r2SCAN shifted to the HSE06 gap run on CrAl2GaS6 (C2/c) finished: calculated onset above band gap = 0.28 eV, onset of direct absorption at 10 per μm = 3.01 eV, direct absorption at 589 nm = 0.00 per μm, efficiency of an ideal solar cell 0.5 μm thick by direct absorption = 12.1 %
r2SCAN shifted to the HSE06 gap run on TaSr3N3 (P6_3/m) finished: calculated onset above band gap = 0.05 eV, onset of direct absorption at 10 per μm = 1.56 eV, efficiency of an ideal solar cell 0.5 μm thick by direct absorption = 30.5 %